Calculated properties

compound; symmetry; method; remark; result
RhCoW2; P4/mmm, #123; r²SCAN; -; "interband part of Im ε(ω) at a photon energy of 0.5 eV 47; interband part of Im ε(ω) at a photon energy of 0.75 eV 33; interband part of Im ε(ω) at a photon energy of 1 eV 29; interband part of Im ε(ω) at a photon energy of 1.25 eV 36; interband part of Im ε(ω) at a photon energy of 1.5 eV 37; interband part of Im ε(ω) at a photon energy of 2 eV 35"
Sn2Pd2CuAg3; Amm2, #38; HSE06; doubtful: it includes the strain energy of another functional's geometry; formation energy per atom -0.23 eV per atom
LuMn4Al8; I4/mmm; r²SCAN; metallic, and in good metals electrons carry most of the heat; "bulk/shear modulus ratio 1.15; longitudinal sound velocity 6.42 km/s; transverse sound velocity 4.08 km/s; v_m 4.48 km/s; Debye temperature θ_D 539 K; minimum lattice thermal conductivity 1.3 W m-1 K-1"
Sn4CuAu2Co; P3m1, #156; r²SCAN+rVV10; -; formation energy per atom -0.06 eV per atom